CdBeSi2P4 (I-4, tetragonal), C_P center by DD-RSH-CAM (remark: further charges may be stable) -> ε(1−/1+) − E_v 0.13 eV, E_c − ε(1−/1+) 1.95 eV
AlHg2AgTe4 (I-42m, tetragonal), electron carriers by HSE06 + SOC -> thermoelectric power at 600 K and a carrier density of 1e+18 cm⁻³ -261 μV K⁻¹, thermoelectric power at 600 K and a carrier density of 1e+19 cm⁻³ -108 μV K⁻¹
HfIrCu (Cmcm) by DFT-PBEsol -> frequency of the lowest Γ-point optical mode (negative values denote imaginary frequencies) 85.22 cm^-1
CrTl3Rb3Br8 (C2/m, monoclinic) by r²SCAN+U+rVV10 -> size of the spin moment per chromium atom with spin-orbit interaction included 3.62 μB, net spin magnetisation including spin-orbit coupling 4.00 μB per formula unit
Hf5Si4 (P4_12_12, tetragonal), at 600 K by DFT (r2SCAN) -> third-order anharmonic force in classically sampled thermal configurations as a percent of the harmonic force 17, Γ_4ph as a percentage of Γ_total for heat-carrying phonons 10, percentage contribution of tunneling to thermal conductivity 5
Ga2Hf2Mg (P4/mbm, tetragonal) by DFT (r2SCAN) -> reflectivity (450 nm) 49 %, reflectivity (550 nm) 56 %, reflectivity (633 nm) 58 %, reflectivity (650 nm) 58 %
IrRu3O8 (Immm, orthorhombic) by DFT (r2SCAN) -> mean Bader basin volume V_Bader of Ru 10.8 Å³, mean Bader basin volume V_Bader of Ir 11.9 Å³, mean Bader basin volume V_Bader of O 10.2 Å³
Pd2BaAs2 (P2_1/m, monoclinic) by DFT (r2SCAN) -> 4p orbital population per As atom (occupied states) 3.8, centroid of the occupied As 4p PDOS (E_F = 0) -3.24 eV
Ca2SbAt (R-3m, rhombohedral) by hybrid DFT (HSE06) -> theoretical minimum direct band gap 1.76 eV, theoretical band-gap energy (incl. SOC) 1.51 eV, theoretical spin-orbit-corrected direct band-gap energy 1.51 eV
ordered Sr0.5Ca0.5MgAg2 (Pmm2, orthorhombic), +1.2% biaxial strain in the (010) plane by hybrid DFT (HSE06) -> electronic DOS in a window of about ±0.2 eV centered on the Fermi energy 0.399 states/eV per atom
NaYb2OsO6 (Pmn21) by DFT (r2SCAN) -> on-site magnetic moment m_Yb -0.80 μB, on-site magnetic moment m_Os 1.22 μB
La2Ir3AuSi4 (P-4m2) by DFT (r2SCAN) -> volume 18.1 Å³/atom